compound; symmetry; functional; remark; result
CaPb₂CdTe₄; P2/m; r²SCAN+rVV10; -; "cell volume V (Z = 1) 257.0 Å³; volume per atom 32.12 Å³"
CaYPt₄In₂; P6̄m2; r2SCAN meta-GGA; -; "cell volume V (8 atoms) 162.3 Å³; volume per atom 20.29 Å³"
AlGeNO₂; Imma; DFT (PBEsol); -; "cell volume 187.3 Å³; number of atoms in the cell 20"
Fe3Pd2Pt; Cmmm; r2SCAN meta-GGA; -; "cell volume V 165.1 Å³; number of formula units Z 2; volume per atom 13.76 Å³"
Co₃Al₄; C2/m; DFT (PBEsol); -; "volume of the conventional unit cell 173.8 Å³; number of formula units Z 2"
Hf₂Bi; I4/mmm; rMS-RPBEl; -; unit cell volume (12 atoms) 277.9 Å³
Ni₂ZrSn; Fm3̄m; r²SCAN+D4; -; "conventional cell volume (Z = 4) 244.0 Å³; volume per atom 15.25 Å³"
B2 LuPd; -; r2SCAN meta-GGA; -; unit cell volume (Z = 1) 40.12 Å³
Y4CoRhPd; P2/m; r2SCAN meta-GGA; -; "unit cell volume 312.2 Å³; number of atoms in the cell 14; volume per atom 22.30 Å³"
CdZnTe2; P-4m2; Stillinger-Weber (force field); -; "volume of the conventional unit cell 124.2 Å³; number of atoms in the cell 4"
Fe3PbSn2; P6/mmm; MACE-MPA-0 (machine-learned potential); not the ground state; "unit cell volume 110.8 Å³; number of atoms in the cell 6; volume per atom 18.47 Å³"
PdCo2; P63/mmc; DFT (PBE); -; "cell volume V 76.97 Å³; number of formula units Z 2"
Cs₂PbMnF₆; Fm3̄m; r²SCAN+U; -; "unit-cell volume 761.2 Å³; number of formula units Z 4"
K₆HCl₃; P3m1; r²SCAN+rVV10; -; "conventional cell volume 365.0 Å³; number of atoms in the cell 10"
Mn3Si6O16; P-1; r²SCAN+U+rVV10; -; unit cell volume (50 atoms) 621.5 Å³
Cd₆TeSSe₄; Cm; PET-MAD-S 1.6 (machine-learned potential); -; unit cell volume (24 atoms) 701.1 Å³
UTa₃C₂N₂; P6₃/mmc; r2SCAN meta-GGA; -; "volume of the unit cell (Z = 2) 188.3 Å³; volume per atom 11.77 Å³"
Al3B2P4As; Cm; PET-MAD-S 1.6 (machine-learned potential); -; cell volume V (Z = 2) 340.7 Å³
MnSb₂Se₅; P3; r²SCAN+rVV10; -; "unit cell volume 857.3 Å³; number of atoms in the cell 32"
Li3Ga; Fm-3m; MACE-MPA-0 (machine-learned potential); -; "conventional cell volume 260.1 Å³; number of formula units Z 4"
ZnHfO3; R3c; DFT (PBEsol); -; "cell volume V (hexagonal axes) 342.4 Å³; number of atoms in the cell 30"
Ag₂HgSnS₃Se; Cm; LAK; -; "conventional cell volume 433.5 Å³; number of formula units Z 2"
Ga₄N₃As; P3m1; GFN1-xTB (tight binding); -; "volume of the unit cell 125.2 Å³; number of formula units Z 1; volume per atom 15.65 Å³"
CdN₄H₈Cl₂; C2/m; PET-OMat-S+D3(BJ) (machine-learned potential); -; "unit cell volume 307.3 Å³; number of formula units Z 2; volume per atom 10.24 Å³"
CaMnSe₂; I4₁/amd; DFT (PBE); -; volume of the conventional unit cell (32 atoms) 738.1 Å³
FePt6Cu2; P42/mnm; r2SCAN meta-GGA; -; "volume of the conventional unit cell 256.0 Å³; number of atoms in the cell 18"
MgPbBi₂; P4/mmm; DFT-LDA; -; conventional cell volume (Z = 1) 110.0 Å³
lonsdaleite (carbon); -; WC; -; "cell volume V 23.08 Å³; number of atoms in the cell 4; volume per atom 5.769 Å³"
Hf2Zr8CuAu; I4/mmm; DFT (PBEsol); -; "unit-cell volume 498.4 Å³; number of atoms in the cell 24"
LaNiAsO₆; P312; r2SCAN meta-GGA; -; conventional cell volume (9 atoms) 107.9 Å³
P₃H₁₂IBr₂; R3̄c; r²SCAN+rVV10; -; "cell volume (hexagonal axes) 1796 Å³; number of formula units Z 6"
rock-salt TiN; Fm-3m; PW91; -; "cell volume V 77.06 Å³; number of formula units Z 4; volume per atom 9.633 Å³"